DFT results

La$_8$ZnAl$_2$ (Immm, no. 71) was studied in DFT (r2SCAN), where its mean atoms-in-molecules (AIM) charge on La equals 0.58 e, its mean atoms-in-molecules (AIM) charge on Zn equals -1.45 e and its mean atoms-in-molecules (AIM) charge on Al equals -1.57 e.
Within r2SCAN+rVV10, SrYAgSe3 (P21/m) is found to have a mean atoms-in-molecules (AIM) charge on Ag of 0.12 e, a mean atoms-in-molecules (AIM) charge on Sr of 1.53 e, a mean atoms-in-molecules (AIM) charge on Y of 1.96 e and a mean atoms-in-molecules (AIM) charge on Se of -1.20 e.
Within r2SCAN+rVV10, C$_{15}$H$_{23}$NO$_5$ (P1, no. 1) is found to have a mean atoms-in-molecules (AIM) charge on C of 0.39 e, a mean atoms-in-molecules (AIM) charge on H of 0.06 e, a mean atoms-in-molecules (AIM) charge on O of -1.17 e and a mean atoms-in-molecules (AIM) charge on N of -1.33 e.
Within DFT (r2SCAN), Zr$_3$Mn (P4/mmm, no. 123) is found to have a mean atoms-in-molecules (AIM) charge on Zr of 0.27 e and a mean atoms-in-molecules (AIM) charge on Mn of -0.82 e.
CuCo$_2$FeCr$_8$S$_{16}$ (R3m, no. 160) was studied in DFT (r2SCAN), where its mean atoms-in-molecules (AIM) charge on Cu equals 0.60 e, its mean atoms-in-molecules (AIM) charge on Co equals 0.96 e, its mean atoms-in-molecules (AIM) charge on Fe equals 1.22 e, its mean atoms-in-molecules (AIM) charge on Cr equals 1.41 e and its mean atoms-in-molecules (AIM) charge on S equals -0.94 e.
Within DFT (r2SCAN), Sr$_3$Pt$_8$Au (R3m, no. 160) is found to have a mean atoms-in-molecules (AIM) charge on Sr of 1.40 e, a mean atoms-in-molecules (AIM) charge on Pt of -0.50 e and a mean atoms-in-molecules (AIM) charge on Au of -0.19 e.
Y$_8$ZnTe$_4$S$_3$ (R$\bar{3}$m, no. 166) was studied in r2SCAN+rVV10, where its mean atoms-in-molecules (AIM) charge on Y equals 1.66 e, its mean atoms-in-molecules (AIM) charge on Zn equals -2.20 e, its mean atoms-in-molecules (AIM) charge on Te equals -1.45 e and its mean atoms-in-molecules (AIM) charge on S equals -1.76 e.
Within r2SCAN+rVV10, K$_2$Pr$_4$O$_2$Cl$_9$ (P2$_1$/m, no. 11) is found to have a mean atoms-in-molecules (AIM) charge on K of 0.87 e, a mean atoms-in-molecules (AIM) charge on Pr of 2.04 e, a mean atoms-in-molecules (AIM) charge on O of -1.39 e and a mean atoms-in-molecules (AIM) charge on Cl of -0.79 e.
Within DFT (r2SCAN), YbRu2Al10 (Cmcm) is found to have a mean atoms-in-molecules (AIM) charge on Yb of 1.34 e, a mean atoms-in-molecules (AIM) charge on Ru of -5.39 e and a mean atoms-in-molecules (AIM) charge on Al of 0.94 e.
LiBaVF$_6$ (C2, no. 5) was studied in r2SCAN+U, where its mean atoms-in-molecules (AIM) charge on Li equals 0.92 e, its mean atoms-in-molecules (AIM) charge on Ba equals 1.77 e, its mean atoms-in-molecules (AIM) charge on V equals 2.12 e and its mean atoms-in-molecules (AIM) charge on F equals -0.80 e.
Y$_2$CuSi$_3$ (Imm2, no. 44) was studied in DFT (r2SCAN), where its mean atoms-in-molecules (AIM) charge on Y equals 1.66 e, its mean atoms-in-molecules (AIM) charge on Cu equals -0.83 e and its mean atoms-in-molecules (AIM) charge on Si equals -0.83 e.
YMgRhIn3 (Pmma) was studied in DFT (r2SCAN), where its mean atoms-in-molecules (AIM) charge on Y equals 1.61 e, its mean atoms-in-molecules (AIM) charge on Mg equals 1.53 e, its mean atoms-in-molecules (AIM) charge on Rh equals -1.66 e and its mean atoms-in-molecules (AIM) charge on In equals -0.49 e.
Within DFT (r2SCAN), Sc$_5$Mg$_4$Zr (P4/mmm, no. 123) is found to have a mean atoms-in-molecules (AIM) charge on Sc of 0.90 e, a mean atoms-in-molecules (AIM) charge on Mg of -0.77 e and a mean atoms-in-molecules (AIM) charge on Zr of -1.42 e.
Y$_3$Si$_2$S$_8$Br (C2/c, no. 15) was studied in DFT (r2SCAN), where its mean atoms-in-molecules (AIM) charge on Y equals 2.08 e, its mean atoms-in-molecules (AIM) charge on Si equals 2.73 e, its mean atoms-in-molecules (AIM) charge on S equals -1.38 e and its mean atoms-in-molecules (AIM) charge on Br equals -0.69 e.
Na$_2$Sc$_2$Bi$_2$O (I4/mmm, no. 139) was studied in DFT (r2SCAN), where its mean atoms-in-molecules (AIM) charge on Na equals 0.82 e, its mean atoms-in-molecules (AIM) charge on Sc equals 1.64 e, its mean atoms-in-molecules (AIM) charge on Bi equals -1.72 e and its mean atoms-in-molecules (AIM) charge on O equals -1.49 e.
CsVO$_3$ (caesium metavanadate) (Pbcm, no. 57) was studied in DFT (r2SCAN), where its mean atoms-in-molecules (AIM) charge on Cs equals 0.90 e, its mean atoms-in-molecules (AIM) charge on V equals 2.23 e and its mean atoms-in-molecules (AIM) charge on O equals -1.04 e.
V$_5$Ga$_2$Si (I4/mcm, no. 140) was studied in DFT (r2SCAN), where its mean atoms-in-molecules (AIM) charge on V equals 0.67 e, its mean atoms-in-molecules (AIM) charge on Ga equals -0.95 e and its mean atoms-in-molecules (AIM) charge on Si equals -1.46 e.
Tl$_2$ZrI$_4$Br$_2$ (C2/m, no. 12) was studied in r2SCAN+rVV10, where its mean atoms-in-molecules (AIM) charge on Tl equals 0.70 e, its mean atoms-in-molecules (AIM) charge on Zr equals 2.12 e, its mean atoms-in-molecules (AIM) charge on I equals -0.56 e and its mean atoms-in-molecules (AIM) charge on Br equals -0.64 e.
CsSeCN (cesium selenocyanate) (Pnma, no. 62) was studied in r2SCAN+rVV10, where its mean atoms-in-molecules (AIM) charge on Cs equals 0.86 e, its mean atoms-in-molecules (AIM) charge on C equals 0.67 e, its mean atoms-in-molecules (AIM) charge on N equals -1.42 e and its mean atoms-in-molecules (AIM) charge on Se equals -0.10 e.
SrBiMnSbO$_6$ (Pc, no. 7) was studied in r2SCAN+U, where its mean atoms-in-molecules (AIM) charge on Sr equals 1.63 e, its mean atoms-in-molecules (AIM) charge on Bi equals 1.94 e, its mean atoms-in-molecules (AIM) charge on Mn equals 1.56 e, its mean atoms-in-molecules (AIM) charge on Sb equals 3.00 e and its mean atoms-in-molecules (AIM) charge on O equals -1.35 e.
MoCr$_5$Ge$_2$ (P$\bar{4}$m2, no. 115) was studied in DFT (r2SCAN), where its mean atoms-in-molecules (AIM) charge on Mo equals -0.02 e, its mean atoms-in-molecules (AIM) charge on Cr equals 0.35 e and its mean atoms-in-molecules (AIM) charge on Ge equals -0.87 e.
Mg$_4$HgI$_8$ (C2/m, no. 12) was studied in r2SCAN+rVV10, where its mean atoms-in-molecules (AIM) charge on Mg equals 1.68 e, its mean atoms-in-molecules (AIM) charge on Hg equals -0.01 e and its mean atoms-in-molecules (AIM) charge on I equals -0.84 e.
Within DFT (r2SCAN), La$_2$Cu$_2$GeSi (P$\bar{6}$m2, no. 187) is found to have a mean atoms-in-molecules (AIM) charge on La of 1.56 e, a mean atoms-in-molecules (AIM) charge on Cu of -0.44 e, a mean atoms-in-molecules (AIM) charge on Ge of -1.14 e and a mean atoms-in-molecules (AIM) charge on Si of -1.10 e.
MnInCl$_2$F (P4/mmm, no. 123) was studied in r2SCAN+U, where its mean atoms-in-molecules (AIM) charge on Mn equals 1.55 e, its mean atoms-in-molecules (AIM) charge on In equals 0.83 e, its mean atoms-in-molecules (AIM) charge on Cl equals -0.78 e and its mean atoms-in-molecules (AIM) charge on F equals -0.83 e.